r2SCAN+rVV10 gives FrZnCmS3 (Cmcm) a net magnetic moment of 0.00 μB per formula unit.
r2SCAN meta-GGA gives CmAuAl<sub>4</sub>Ge<sub>2</sub> (R-3m, no. 166) a net magnetic moment of 7.11 μB per formula unit, a magnetization of 0.52 T and an electron spin polarisation at ε<sub>F</sub> of 3 %.
r2SCAN meta-GGA gives Li<sub>3</sub>CmBi<sub>2</sub> (P-3m1, no. 164) a net magnetic moment of 7 μB per formula unit, a magnetization of 0.58 T and an electron spin polarisation at ε<sub>F</sub> of 100 %.